DFT results

| Formula | Symmetry | System | Functional | Remark | Result |
|---|---|---|---|---|---|
| Zr3TiZn2 | Cmmm | - | r2SCAN | - | titanium electric field gradient (Vzz) 1.86 ×10²¹ V/m²; asymmetry parameter of the electric field gradient at Ti 0.87; magnitude of CQ(Ti) 11.1 MHz; Ti NQR frequency ν_NQR (highest line) 2.19 MHz; zinc electric field gradient (Vzz) 1.48 ×10²¹ V/m²; asymmetry parameter of the electric field gradient at Zn 0.57 |
| Mg4GaSn | C2/m | - | r2SCAN | - | bare conduction-electron plasma energy Ep 7.57 eV; minimum principal-axis bare plasma energy ħω_p,min 7.23 eV; lowest plasmon energy ħω_pl 12.49 eV; −ε1/ε2 at 633 nm 0.44; solar energy absorption of an opaque layer 20 %; visible light transmittance of a 10 nm film 11 % |
| RbGdP4O12 | P21/c | - | r2SCAN | - | B/G 1.70; longitudinal sound velocity 5.35 km s⁻¹; transverse acoustic velocity 3.08 km s⁻¹; average sound speed v_avg 3.42 km s⁻¹; Debye temperature θD 426 K; amorphous limit of the lattice thermal conductivity 1.1 W/mK |
| TiGaSi | Cmcm | pressurized to 12 GPa | LDA | - | near-Fermi-level density of states (DOS, window half-width ≈ 0.2 eV) 0.463 states/eV per atom |
| Hf2ON2 | P1 | native N interstitial (N_i) | r²SCAN with HSE06 band edges | further charges may be stable | 0–0 transition energy for electron capture starting from charge state 0 1.62 eV; lattice relaxation energy for electron capture by the 0 charge state 1.03 eV |
| Zn2V3O8 | P1 | at 300 K | r²SCAN+U | - | 100 × F_cubic/F_harmonic at classical thermal displacements 16; percentage contribution of four-phonon processes to the scattering of heat-carrying phonons 8; percentage of κ_lat carried by phonon coherences 6 |
| HfTi2VSe8 | P2/m | nanosheet, layer count 1 | r2SCAN | - | net magnetization 0.10 μB per atom |
| NaBeAs | P63/mmc | - | derived from AMSET without the carriers' screening of phonons (r²SCAN's bands fitted to HSE06's, with spin-orbit coupling), and from the phonons' Boltzmann equation (r²SCAN+rVV10) | - | p-type zT_max at 900 K with κ_lat extrapolated from 300 K 0.484 |
| Ag5Pd2F12 | P-1 | - | r²SCAN shifted to the HSE06 gap | - | calculated E_onset − Eg 0.04 eV; direct absorption onset at α = 10 μm⁻¹ 1.90 eV; α at 589 nm (direct transitions only) 24 per μm; ideal PCE at 0.5 μm absorber thickness (direct transitions only) 25.6 % |
| Ti2SiGe3 | P3m1 | constrained to the Sn2SiGe3 lattice | r2SCAN | without LO-TO splitting | top zone-centre optical mode 337 cm⁻¹ |
| Sr2V3O9 | Cc | - | HSE06 | - | calculated smallest direct gap 3.10 eV |
| Mg8AgSn2 | C2/m | - | r2SCAN | - | Ag-4d N(EF) per eV per Ag atom 0.031; Sn-5s N(EF) per eV per Sn atom 0.035; Sn-5p N(EF) per eV per Sn atom 0.28 |